1. B2BaS4 [P21/c, no. 14], at 300 K: r2SCAN lattice thermal conductivity κ_L 2.2 W/mK, κ_lat without phonon-isotope scattering 2.3 W/mK, lattice thermal conductivity of a polycrystal with 100 nm grains 1.6 W/mK, phonon thermal diffusivity 1.4 mm²/s, C_V per unit volume 1.58 MJ/(m³ K), specific-heat-weighted anharmonic phonon linewidth in percent of frequency 1.6